Calculated properties

r2SCAN+U+rVV10 run on cubic Cs2I6SrV (Fm-3m, No. 225) finished: electron effective mass m* = 1.30 mₑ
PBEsol run on monoclinic scandium oxide fluoride, +2% (001) biaxial strain finished: electron effective mass m* = 2.51 mₑ
r2SCAN+U run on Rb2Mn(SO4)2·6H2O (P21/c) finished: electron effective mass m* = 0.52 mₑ
PBEsol run on orthorhombic BaITe (Immm, No. 71) (remark: doubtful) finished: electron effective mass m* = 0.31 mₑ